r²SCAN predicts that La4IrIn2 (C2/m) has a stiffness coefficient c46 of -0.2 GPa.